Simulation summary

RuCo (R-3m) | RPBE (remark: not the ground state) | net magnetisation per formula unit: 1.30 μB
HfTiBr6 (Fm-3m, cubic) | r2SCAN meta-GGA (remark: not the ground state) | net magnetisation per formula unit: 2.0 μB
SrAlGeH (P-3m1, trigonal) | r2SCANh | net magnetisation per formula unit: 0.00 μB
Tl3PS4 (I-43m) | r2SCAN+rVV10 | net magnetisation per formula unit: 0.00 μB
Eu3PBi (P-6m2, hexagonal) | DFT-LDA (remark: another spin order may be lower) | net magnetisation per formula unit: 20.94 μB
LaMn2Sn2 (I4/mmm, tetragonal) | r2SCAN meta-GGA (remark: not the ground state) | net magnetisation per formula unit: 8.04 μB
LuUB8 (Cmmm, orthorhombic) | r2SCAN meta-GGA | net magnetisation per formula unit: 0.00 μB
CoNbO3 (R-3, rhombohedral) | PBEsol+SOC | net magnetisation per formula unit: 0.00 μB
GdSF (gadolinium sulfofluoride) (P4/nmm, tetragonal) | B3PW91 (remark: other calculations of this phase find no net moment) | net magnetisation per formula unit: 7.00 μB
Mg2SbI (I-42d, tetragonal) | r2SCAN+rVV10 | net magnetisation per formula unit: 0.00 μB
RbIn5S8 (C2/m, monoclinic) | r2SCAN+rVV10 | net magnetisation per formula unit: 0.00 μB
CeRuRh (Imma, orthorhombic) | r2SCAN meta-GGA | net magnetisation per formula unit: 0.00 μB
Pt2GaCrO8 (Cmmm, orthorhombic) | r2SCAN meta-GGA | net magnetisation per formula unit: 1.14 μB
Y4GeTe4 (C2/m, monoclinic) | r2SCANh | net magnetisation per formula unit: 0.00 μB
Y2(CN2)3 (yttrium cyanamide) (R-3c, rhombohedral) | HSE06 hybrid DFT | net magnetisation per formula unit: 0.00 μB
Na3Mg2SbO6 (C2/m, monoclinic) | HSE06 hybrid DFT | net magnetisation per formula unit: 0.00 μB
Cu2SiO4 (I41/amd, tetragonal) | DFT-LDA | net magnetisation per formula unit: 0.00 μB
PbBi2O6 (P312, trigonal) | r2SCAN+rVV10 | net magnetisation per formula unit: 0.00 μB
NdMg5Sb4 (P-3m1, trigonal) | r2SCAN+rVV10 (remark: 4f moments left out) | net magnetisation per formula unit: 0.00 μB
CrGeON (Pmc21, orthorhombic) | r2SCAN meta-GGA | net magnetisation per formula unit: 0.00 μB
CsAcTe2 (P63/mmc, hexagonal) | r2SCAN+rVV10 | net magnetisation per formula unit: 0.00 μB
half-Heusler TiIrAs | HSE06 hybrid DFT | net magnetisation per formula unit: 0.00 μB
TlNbO3 (thallium metaniobate) (R3m, rhombohedral) | r2SCAN meta-GGA | net magnetisation per formula unit: 0.00 μB
Cu(SeO2)2(AsF6)2 (C2, monoclinic) | r2SCAN meta-GGA | net magnetisation per formula unit: 1.00 μB